LiYPt2Ga2 in P-3m1 / r2SCAN meta-GGA / hyperbolic bandwidth: 0.00 eV / average interband contribution to Im(ε) in the 800–2500 nm range: 29
TaSe4 in P4/mcc, no. 124 / r2SCAN meta-GGA / percentage change in lattice constant a for a volume change of 1%: 0.34 / % change in c per 1% change in cell volume: 0.32
CoPtGa2O6 in R-3m, no. 166 / r2SCAN+U / calculated direct gap Eg^dir: 1.60 eV
Sc6ReO12 in R-3, no. 148 / HSE06 hybrid DFT / calculated energy gap: 1.8 eV
CoAl(110) on Sc2O3(110) (bixbyite structure) / r2SCAN+rVV10 with HSE06 band edges / n-SBH: 1.83 eV
TiNb4Tc5 in P4/mmm, no. 123 / r2SCAN meta-GGA / mean Ti Bader volume: 9.7 Å3 / mean Nb Bader volume: 13.5 Å3 / mean Tc Bader volume: 18.8 Å3
Mg(NO3)2 (magnesium dinitrate) in Pa-3, no. 205, (110)-oriented surface, terminated by a half layer of O over a half layer of O and NO, from the bulk band edges / HSE06 hybrid DFT / valence band maximum below the vacuum level: 9.5 eV
YRuIn5 in P4/mmm, no. 123 / DFT (PBEsol) / intrinsic resistivity at 300 K: 17 μΩ-cm